## LiGdCl4 (I41/a)
r2SCAN+rVV10 results
unit cell volume (24 atoms): 542.2 Å³

## CaIn2Sb (P4/mmm)
r2SCAN+rVV10 results
conventional cell volume (4 atoms): 105.7 Å³
volume per atom: 26.42 Å³

## BaYb6Si7O24 (P21/m)
DFT (r2SCAN) results
conventional cell volume (Z = 2): 983.4 Å³
volume per atom: 12.94 Å³

## AsS2 (C2/m)
rev-vdW-DF2 results
unit cell volume: 274.4 Å³
number of formula units Z: 4

## RbCuS (P63/mmc)
hybrid DFT (HSE06) results
volume of the conventional unit cell (6 atoms): 142.6 Å³
volume per atom: 23.77 Å³

## Al3PSb2 (P3m1)
DFT (PBEsol) results
unit-cell volume (Z = 2): 312.7 Å³
volume per atom: 26.06 Å³

## Y3Ni13Ru2 (Cmmm)
DFT (r2SCAN) results
cell volume V: 497.2 Å³
number of atoms in the cell: 36

## K2RbBiCl6 (Fm-3m)
optB88-vdW results
volume of the conventional unit cell: 1499 Å³
number of atoms in the cell: 40

## BPS4 (I222)
vdW-DF-C09 results
volume of the conventional unit cell: 248.1 Å³
number of formula units Z: 2

## Mg2HgZnO4 (P4mm)
SevenNet-l3i5 (machine-learned potential) results
volume of the unit cell: 94.53 Å³
number of formula units Z: 1
volume per atom: 11.82 Å³

## CsRuO3 (R-3m)
DFT (r2SCAN) results
unit-cell volume (hexagonal axes): 514.5 Å³
number of atoms in the cell: 30

## Ca2HgNSb (P4/mmm)
hybrid DFT (HSE06) results
unit-cell volume: 108.9 Å³
number of atoms in the cell: 5

## BaTeO3 (P21/m)
PBE0 results
cell volume (Z = 2): 188.4 Å³
volume per atom: 18.84 Å³

## RuAsTe (P21/c)
hybrid DFT (HSE06) results
conventional cell volume: 233.5 Å³
number of atoms in the cell: 12

## CsCl-type CdAu
DFT (PBEsol) results
unit cell volume (Z = 1): 36.67 Å³

## ZrTaW8 (P-1)
EAM (force field) results
conventional cell volume (10 atoms): 164.7 Å³

## rhombohedral KNbO3 (R3m)
mBEEF results
conventional cell volume (hexagonal axes, 15 atoms): 200.8 Å³
volume per atom: 13.38 Å³

## Pt5Ga2Si (Pbam)
DFT (PBE) results
unit-cell volume (16 atoms): 243.8 Å³

## CdAl2SnO6 (P-3m1)
rVV10 results
volume of the conventional unit cell (Z = 1): 120.2 Å³

## Pb2Sn2SeS3 (Fmm2)
PET-OMAD-S (machine-learned potential) results
cell volume V: 817.5 Å³
number of formula units Z: 4

## Ba3Ge2Se7 (P21/c)
r2SCAN+rVV10 results
cell volume V: 1452 Å³
number of atoms in the cell: 48
volume per atom: 30.26 Å³

## FeB-type TiSi (Pnma)
CHGNet 0.3.0 (machine-learned potential) results
cell volume: 118.4 Å³
number of formula units Z: 4

## ordered Si0.5Sn0.5 (R3m)
DFT (PBE) results
volume of the unit cell (hexagonal axes): 676.2 Å³
number of atoms in the cell: 24

## Hf2CuB2 (Cmmm)
DFT (r2SCAN) results
unit-cell volume (Z = 2): 126.6 Å³